Calculated properties

InGaTe, (11-20) film, about 8 Å thick by HSE12 (remark: doubtful: this k-mesh is coarse for a metal) → work function 3.9 eV
Ca2Ir2Si in C2/c, holes by HSE06 with spin–orbit coupling → Seebeck coefficient at 900 K (doping 1e+18 per cm³) -10 μV/K, Seebeck coefficient at 900 K (doping 1e+19 per cm³) -10 μV/K, Seebeck coefficient at 900 K (doping 1e+20 per cm³) -10 μV/K, Seebeck coefficient at 900 K (doping 1e+21 per cm³) -8 μV/K
alpha-magnesium chloride in R-3m, #166 by HSE06 → theoretical least direct gap 6.97 eV [experimental value: band gap = 9.2 eV]
Bi₂OS₂ in P4/nmm, #129 by r2SCAN+rVV10 → mean on site force constant (Bi) 120 N/m, mean on site force constant (O) 127 N/m, mean on site force constant (S) 77 N/m
ZnGa₃ON₃ in P1, #1 by r²SCAN → distance to the next valence band 0.33 eV
Pm-3m Cu3Au(100) on I4/mmm CaO2(001) by r2SCAN+rVV10 (remark: this method failed a lab check: work of separation) → work of separation 3.21 J/m²
Hf9Mo4B in P63/mmc by r²SCAN → unscreened plasma energy of free electrons 1.94 eV, least unscreened plasma energy over polarisations 1.71 eV, lowest plasmon 19.65 eV, sunlight absorbed by an opaque piece 41 %, daylight through a 10 nm film 17 %, width of hyperbolic range 0.00 eV
Mg₃ZrO₅ in P-1, #2 by r²SCAN → density 4.21 g/cm³, energy above competing phases 62 meV/atom, cohesive energy 5.95 eV/atom
BaCaMgF₆ in P-31c, #163, (10-10) face, terminated by Mg (out of CaMg), with 2 F, 2 F, Ca (out of CaMg) and 2 F beneath by r²SCAN → outer atoms move out from slab middle (Mg) -0.32 Å
Nb₂FeSi₂ in C2/m, #12 by r²SCAN (remark: metallic, and in good metals electrons carry most of the heat) → bulk over shear modulus 1.63, longitudinal sound speed 7.08 km/s, transverse sound speed 4.11 km/s, mean sound speed 4.56 km/s, Debye temperature 560 K, minimum lattice thermal conductivity 1.4 W/(m K)
Pt₃In₇ in Im-3m, #229 by r²SCAN → interband ε2 (0.5 eV) 30, interband ε2 (0.75 eV) 31, interband ε2 (1 eV) 31, interband ε2 (1.25 eV) 33, interband ε2 (1.5 eV) 28, interband ε2 (2 eV) 25
Co₂Ni₆Rh in C2/m, #12 by r²SCAN → electrons per atom (filled shells, Co 3d) 7.7, band centre from the Fermi level (filled shells, Co 3d) -2.93 eV, electrons per atom (filled shells, Ni 3d) 8.8, band centre from the Fermi level (filled shells, Ni 3d) -2.38 eV, electrons per atom (filled shells, Rh 4d) 8.4, band centre from the Fermi level (filled shells, Rh 4d) -3.38 eV